DFT results

According to r²SCAN, CoPd₆Pt (C2/m, #12) has a Drude plasma energy ħΩ_p of 4.40 eV, a root-mean-square Fermi velocity of 3.08 ×10⁵ m/s, a resistivity–mean free path product (ρλ) of 10.2 ×10⁻¹⁶ Ω m², a minimum unscreened plasma frequency of 4.15 eV, a largest principal value of ω_p of 4.57 eV and a resistivity–mean free path product along the best axis of 9.55 ×10⁻¹⁶ Ω m².